We ran r2SCAN meta-GGA on the barium calcium titanium oxide Ba3CaTi4O12 (Im-3m) and found that its magnetic moment is 0.00 μB per formula unit. We ran r²SCAN+rVV10 on the rubidium molybdenum fluoride Rb2MoF8 (Pnma) and found that its magnetic moment is 0.00 μB per formula unit. We ran r2SCAN meta-GGA on the Hf-Ti-Bi compound HfTi3Bi (C2/m) and found that its magnetic moment is 0.00 μB per formula unit. We ran r2SCAN meta-GGA on the Ta-Pd-Au compound TaPd12Au3 (P4/mmm) and found that its magnetic moment is 1.08 μB per formula unit.